At the r²SCAN+rVV10 level, a self-trapped hole in AgZnGaTe$_{3}$ (Cm) (remark: no self-trapped carrier was found) shows an E$_{ST}$ of 0.00 eV.
According to r²SCAN+rVV10, a self-trapped electron in α-GaGeTe (remark: no self-trapped carrier was found) has an E$_{ST}$ of 0.00 eV.
According to r²SCAN, a self-trapped electron in Mg$_{4}$CdS$_{5}$ (I$\bar{4}$m2) (remark: no self-trapped carrier was found) has an E$_{ST}$ of 0.00 eV.
At the r²SCAN level, a self-trapped electron in PtSnSe (Pca21) (remark: no self-trapped carrier was found) shows an E$_{ST}$ of 0.00 eV.
According to r²SCAN, a self-trapped electron in chalcopyrite BeSiP$_{2}$ (remark: no self-trapped carrier was found) has an E$_{ST}$ of 0.00 eV.
According to r²SCAN, a self-trapped electron in YCuTeS (P21/c) (remark: no self-trapped carrier was found) has an E$_{ST}$ of 0.00 eV.
According to r²SCAN+rVV10, a self-trapped electron in BiO(NO$_{3}$) (Pcca) has an E$_{ST}$ of 0.71 eV, a level depth from the CBM (E$_{CBM}$ − E) of 2.25 eV, a structural distortion energy ΔE$_{dist}$ of 1.54 eV and a hopping barrier of 0.45 eV.
At the r²SCAN+rVV10 level, a self-trapped electron in Te$_{2}$SO$_{7}$ (Pmn2$_{1}$) (remark: The perfect crystal gains by a distortion that a defect or a carrier set off in another calculation, so it is probably unstable at 0 K, and these numbers are for the undistorted form) shows an E$_{ST}$ of 1.14 eV, a level depth from the CBM (E$_{CBM}$ − E) of 3.04 eV, a structural distortion energy ΔE$_{dist}$ of 1.90 eV and a hopping barrier of 0.47 eV.